Computed values

At the PET-MAD-S 1.6 (machine-learned potential) level, CsCdTlF4 (I4mm, No. 107) shows a conventional cell volume (14 atoms) of 282.0 Å³ and a volume per atom of 20.14 Å³.

According to DFT-PBE, 4H-silicon carbide has a conventional cell volume of 83.73 Å³ and a number of formula units Z of 4.

According to AM05, NbRu2Ni (P4/mmm, No. 123) has a conventional cell volume of 53.90 Å³ and a number of atoms in the cell of 4.

At the SevenNet-l3i5 (machine-learned potential) level, SrMg4Ti (P-6m2, No. 187) shows a conventional cell volume (Z = 2) of 320.6 Å³.

At the DFT (r2SCAN) level, Co12In4C3 (P4/mmm, No. 123) shows a conventional cell volume (Z = 1) of 220.6 Å³.

At the rev-vdW-DF2 level, NbOBr2 (C2/m) shows a conventional cell volume (Z = 4) of 365.4 Å³ and a volume per atom of 22.84 Å³.

At the DFT (r2SCAN) level, Sc2MgFe (P4/mmm, No. 123) shows a conventional cell volume (4 atoms) of 80.36 Å³.

At the vdW-DF3-opt1 level, TaHf2S2Se4 (Cm, No. 8) shows a conventional cell volume (18 atoms) of 403.3 Å³.

At the DFT (r2SCAN) level, yttrium tantalate (I-4m2, No. 119) shows a conventional cell volume (12 atoms) of 176.5 Å³.

At the DFT (r2SCAN) level, YbYGa4 (P6/mmm, No. 191) shows a conventional cell volume of 126.8 Å³ and a number of formula units Z of 1.

According to hybrid DFT (HSE06), BaHfSb2 (C2/m) has a conventional cell volume of 257.0 Å³ and a number of atoms in the cell of 8.

According to DFT (r2SCAN), YMnNiP2 (I-4m2, No. 119) has a conventional cell volume of 148.5 Å³ and a number of atoms in the cell of 10.